When the (0001) surface of Sr3V2O8 (R-3m) (ending in Sr over 3 O, from the bulk band edges) is calculated with hybrid DFT (HSE06), the surface electron affinity χ is 0.09 eV.
We ran DFT (r2SCAN) on the (1 1 0) surface plane of Ca₂Sb₂O₇ (calcium pyroantimonate) (Imma, #74) (top layer a half-occupied layer of O, then O and 2 O, from the bulk band edges) and found that its surface electron affinity χ is 4.46 eV.
We ran DFT (LDA) on the ordered Si₀.₅Sn₀.₅ (101̄0) surface (P3̄m1, #164) (H-passivated thin film, t = 7.3 Å) and found that its surface electron affinity χ is 3.73 eV.
We ran hybrid DFT (HSE06) on the BaBiO₂I (1 3 0) surface (Cmcm, #63) (top layer BaBiO₂I, then BaBiO₂I, from the bulk band edges) and found that its surface electron affinity χ is 1.74 eV.
We ran DFT (r2SCAN) on the Ca₂NbN₃ (0 0 1) surface (C2/c, #15) (film 7.9 angstroms in thickness) and found that its surface electron affinity χ is 1.58 eV.
We ran DFT (r2SCAN) on the CuHg₂GaS₄ (1 1 0) surface (I4̄, #82) (top layer a half-occupied layer of CuHg, then S, from the bulk band edges) and found that its surface electron affinity χ is 5.81 eV.
We ran hybrid DFT (HSE06) on the Hf₂N₂S (0 1 1) surface (Immm, #71) (top layer N, then Hf, from the bulk band edges) and found that its surface electron affinity χ is 2.73 eV.
We ran hybrid DFT (HSE06) on the (110) surface of SiO2 (Fd-3m) (ending in half a plane of O over SiO, from the bulk band edges) and found that its surface electron affinity χ is 4.13 eV. In the lab, SiO2 (amorphous) shows a surface electron affinity of 0.9 eV (300 K, approximate).
We ran DFT (r2SCAN) on the Dion–Jacobson CsBiNb₂O₇ (2 1 0) surface (top layer O, then O, O, Nb and CsBiO, from the bulk band edges) and found that its surface electron affinity χ is 4.11 eV.
We ran hybrid DFT (HSE06) on the ordered CdTe₀.₅Se₀.₅ (101̄0) surface (P3m1, #156) (top layer CdTe, then CdSe, from the bulk band edges) and found that its surface electron affinity χ is 4.74 eV.
We ran HSE12 on the (010) surface of Hg2Zn2STe3 (Cm) (10.8 Å film) and found that its surface electron affinity χ is 3.94 eV.
We ran BLYP+D3(BJ) on a (100)-cut slab of KAuBr₃ (thickness: approx. 11 Å, indexing: ordered cell) and found that its electron affinity χ is 4.82 eV.
When the monoclinic lanthanum scandium borate (1 0 2̄) surface (C2/c, #15) (top layer a half-occupied layer of B₄O₁₂, then LaSc₃, from the bulk band edges) is calculated with DFT (r2SCAN), the surface electron affinity χ is 2.59 eV.
When the (1 0 0) surface plane of BaSiO₃ (barium metasilicate) (P2₁2₁2₁, #19) (top layer SiO, then Ba₂O₄, from the bulk band edges) is calculated with DFT (r2SCAN), the surface electron affinity χ is 0.87 eV.
We ran TM on a (110)-cut slab of Fr₂Se (about 15 Å thick, with cesium in place of the outermost francium) and found that its electron affinity χ is 1.82 eV.
When the CsLiCdP₂O₇ (2 1 0) surface (Pmc2₁, #26) (top layer a half-occupied layer of O, then a half-occupied layer of Cs₂Li₄O₄, a half-occupied layer of O and O, from the bulk band edges) is calculated with hybrid DFT (HSE06), the surface electron affinity χ is 2.11 eV.
When the BeCdSn₂P₄ (1 2 1) surface (I4̄, #82) (top layer a half-occupied layer of P, then Sn, from the bulk band edges) is calculated with hybrid DFT (HSE06), the surface electron affinity χ is 3.91 eV.
We ran DFT (r2SCAN) on the GaRuO₄ (0 0 1) surface (P2₁/c, #14) (top layer 2 O, then GaRu, from the bulk band edges) and found that its surface electron affinity χ is 6.08 eV.
We ran sX-LDA on the ordered In₀.₅Ga₀.₅P₀.₅Sb₀.₅ (1 0 0) surface (Pmm2, #25) (film 6.3 angstroms in thickness) and found that its surface electron affinity χ is 4.76 eV.
When the ordered CuIn₀.₅Ga₀.₅Se₂ (1 0 2) surface (I4̄2m, #121) (top layer Se, then Cu₂InGaSe₂, from the bulk band edges) is calculated with hybrid DFT (HSE06), the surface electron affinity χ is 4.75 eV.
We ran hybrid DFT (HSE06) on the ordered Cu₂Hg₀.₆Zn₀.₄SnS₄ (2 0 1̄) surface (C2, #5) (top layer CuS (out of CuS₂), then Sn, CuS₂ and Hg, from the bulk band edges) and found that its surface electron affinity χ is 4.87 eV.
When the (1 1 1) surface plane of La₂Zr₂O₇ (lanthanum zirconium oxide) (C2/m, #12) (top layer O, then O and La, from the bulk band edges) is calculated with hybrid DFT (HSE06), the surface electron affinity χ is 0.98 eV.
We ran hybrid DFT (HSE06) on the Cu₆Zn₃Sn₃Se₄S₈ (2 0 1̄) surface (Cm, #8) (top layer Cu₂SeS (out of Cu₆Se₄S₂), then Zn₃Sn₃S₆, from the bulk band edges) and found that its surface electron affinity χ is 4.75 eV.
We ran r²SCAN+D3(BJ) on a sheet of W2S3Te (Cm) (1 layer) (remark: doubtful) and found that its surface electron affinity χ is 4.31 eV.